[r2SCAN+rVV10 with HSE06 band edges] orthorhombic ordered Hg₀.₅Zn₀.₅Se [Pna2₁], antisite Se on the Hg sublattice (SeHg), at the defect's most favorable μ limit: defect formation enthalpy with the Fermi energy at midgap = 1.30 eV
[r2SCAN with HSE06 band edges] triclinic Ag₂VO₂(AsO₄) [P-1], Ag vacancy (Vac_Ag), Wyckoff position 2i (0.11, 0.39, 0.21), at the chemical potential limit that most favours the defect (remark: further charges may be stable): defect formation enthalpy with the Fermi energy at midgap = 0.59 eV
[r2SCAN with HSE06 band edges] Al2Si2O7 [C2/c], Al vacancy, in the growth that favours it most: defect formation enthalpy with the Fermi energy at midgap = 3.58 eV
[r2SCAN with HSE06 band edges] monoclinic strontium orthogermanate [P2₁/c], F dopant on an O site (FO), Wyck. 4e, frac. coords 0.14 0.17 0.14, defect's lowest-energy growth limit: defect formation enthalpy with the Fermi energy at midgap = 0.54 eV
[r2SCAN with HSE06 band edges] tetragonal SrLa₂PtO₅ [P4/mbm], O vacancy (VO), 2b position, fractional coordinates 0, 0, 0.5, optimal growth conditions for forming the defect (remark: further charges may be stable; The perfect crystal gains by a distortion that a defect or a carrier set off in another calculation, so it is probably unstable at 0 K, and these numbers are for the undistorted form): defect formation enthalpy with the Fermi energy at midgap = 2.11 eV
[r2SCAN with HSE06 band edges] orthorhombic dicalcium stannide, Y dopant on a Ca site (YCa), 4c site (0.16, 0.25, 0.57), most favorable growth conditions for this defect (remark: further charges may be stable): defect formation enthalpy with the Fermi energy at midgap = 0.17 eV
[r2SCAN with HSE06 band edges] Na2Se3 [Pnma], Br on Se's site, site 4c at 0.02 0.25 0.65, in the growth that favours it most (remark: further charges may be stable): defect formation enthalpy with the Fermi energy at midgap = 0.90 eV
[r2SCAN with HSE06 band edges] monoclinic CZSiS [Pc], antisite Zn on the Si sublattice (ZnSi), at the defect's most favorable μ limit (remark: further charges may be stable): defect formation enthalpy with the Fermi energy at midgap = 0.66 eV
[r2SCAN with HSE06 band edges] cubic antiperovskite Ca₃GeO [Pm-3m], native O interstitial (Oᵢ), at the defect's most favorable μ limit (remark: further charges may be stable): defect formation enthalpy with the Fermi energy at midgap = 2.18 eV
[r2SCAN with HSE06 band edges] cubic diberyllium carbide [Fm-3m], Cu interstitial (Cuᵢ), at the defect's most favorable μ limit: defect formation enthalpy with the Fermi energy at midgap = 6.47 eV
[r2SCAN+rVV10 with HSE06 band edges] rock-salt barium monotelluride, Te vacancy (VTe), at the defect's most favorable μ limit (remark: further charges may be stable): defect formation enthalpy with the Fermi energy at midgap = -0.60 eV
[r2SCAN with HSE06 band edges] β-RbSmMo₂O₈, Sm vacancy (VSm), at the defect's most favorable μ limit (remark: further charges may be stable): defect formation enthalpy with the Fermi energy at midgap = 4.64 eV
[r2SCAN with HSE06 band edges] cubic Zn₄P₆N₁₂S [I-43m], antisite S on the Zn sublattice (SZn), atomic chemical potentials pinned by the products of host decomposition: defect formation enthalpy with the Fermi energy at midgap = 4.62 eV
[r2SCAN with HSE06 band edges] Ba3(BO3)As [P63/mmc], As on O's site, in the growth that favours it most: defect formation enthalpy with the Fermi energy at midgap = 2.20 eV
[r2SCAN with HSE06 band edges] monoclinic hafnium(IV) oxide, native O interstitial (Oᵢ), at the defect's most favorable μ limit: defect formation enthalpy with the Fermi energy at midgap = 1.89 eV
[r2SCAN with HSE06 band edges] InAl3N4 [Cm], C on N's site, site 2a at 0.69 0 0.69, in equilibrium with the phases into which the crystal would decompose: defect formation enthalpy with the Fermi energy at midgap = 3.77 eV
[r2SCAN+rVV10 with HSE06 band edges] anti-CdCl2-type dicesium oxide, H interstitial (Hᵢ), at the defect's most favorable μ limit (remark: further charges may be stable): defect formation enthalpy with the Fermi energy at midgap = -0.26 eV
[r2SCAN+rVV10 with HSE06 band edges] m-gallium monotelluride, F dopant on a Te site (FTe), Wyckoff position 4i (0.04, 0, 0.33), at the chemical potential limit that most favours the defect: defect formation enthalpy with the Fermi energy at midgap = 1.54 eV
[r2SCAN with HSE06 band edges] triclinic MgMoO₄·H₂O [P-1], Mn dopant on a Mg site (MnMg), at the defect's most favorable μ limit: defect formation enthalpy with the Fermi energy at midgap = 0.05 eV
[r2SCAN with HSE06 band edges] Cu₂MgTiS₄ [I-42m], Pr-for-Cu substitution, in the growth limit that most favours this defect (remark: further charges may be stable): defect formation enthalpy with the Fermi energy at midgap = 2.81 eV
[r2SCAN+rVV10 with HSE06 band edges] CrO3 [Ama2], Cl on O's site, site 4b at 0.25 0.28 0.13, in equilibrium with the phases into which the crystal would decompose: defect formation enthalpy with the Fermi energy at midgap = 1.79 eV
[r2SCAN with HSE06 band edges] WZ gallium monoarsenide, Sn dopant on a Ga site (SnGa), at the defect's most favorable μ limit: defect formation enthalpy with the Fermi energy at midgap = 0.44 eV
[r2SCAN with HSE06 band edges] monoclinic Cu₂MgSiSeS₃ [Cm], Mg vacancy (VMg), at the defect's most favorable μ limit: defect formation enthalpy with the Fermi energy at midgap = 0.40 eV
[r2SCAN with HSE06 band edges] tetragonal ordered CdSn₀.₅Si₀.₅P₂ [I-4], Sn vacancy (VSn), at the defect's most favorable μ limit (remark: further charges may be stable): defect formation enthalpy with the Fermi energy at midgap = 2.48 eV
[r2SCAN with HSE06 band edges] tetragonal palladium monosulfide, As dopant on a S site (AsS), at the defect's most favorable μ limit: defect formation enthalpy with the Fermi energy at midgap = 0.68 eV
[r2SCAN+rVV10 with HSE06 band edges] triclinic SrSbS₂F [P-1], Tb dopant on a Sr site (TbSr), Wyckoff position 2i (0.23, 0.48, 0.11), at the chemical potential limit that most favours the defect (remark: further charges may be stable): defect formation enthalpy with the Fermi energy at midgap = -0.61 eV
[r2SCAN with HSE06 band edges] orthorhombic PtSiSb [Pbca], Sn dopant on a Sb site (SnSb), at the defect's most favorable μ limit: defect formation enthalpy with the Fermi energy at midgap = 0.22 eV
[r2SCAN with HSE06 band edges] cubic scandium(III) fluoride [Pm-3m], Cu interstitial (Cuᵢ), at the defect's most favorable μ limit: defect formation enthalpy with the Fermi energy at midgap = 1.33 eV
[r2SCAN+rVV10 with HSE06 band edges] triclinic C₁₅H₁₈N₂O₂S [P-1], O vacancy (VO), 2i site at (0.37, 0.4, 0.71), in equilibrium with the host's decomposition products: defect formation enthalpy with the Fermi energy at midgap = 0.09 eV
[r2SCAN+rVV10 with HSE06 band edges] tetragonal germanium disulphide [P4₂/nmc], antisite Ge on the S sublattice (GeS), at the defect's most favorable μ limit (remark: further charges may be stable): defect formation enthalpy with the Fermi energy at midgap = 0.60 eV
[r2SCAN+rVV10 with HSE06 band edges] Zr3Sn2Se8 [C2/m], Se vacancy, site 4i at 0.38 0 0.56, in the growth that favours it most (remark: further charges may be stable): defect formation enthalpy with the Fermi energy at midgap = 1.16 eV
[r2SCAN with HSE06 band edges] monoclinic scandium dioxide [C2/m], Cl dopant on an O site (ClO), 4i site at (0.4, 0, 0.55), in equilibrium with the host's decomposition products: defect formation enthalpy with the Fermi energy at midgap = 4.88 eV